monoclinic WSeBr4 (Cc, #9) by r²SCAN with spin-orbit coupling => r²SCAN spin-splitting energy ΔE at the VBM 86 meV, r2SCAN spin splitting at the conduction band minimum 91 meV, r²SCAN conduction-band-edge Rashba constant 0.37 eV Å, uniaxial spin fraction at the CB edge (r2SCAN) 100 %, overall weight of one spin axis in the CB-edge spin texture with the r2SCAN meta-GGA 94 %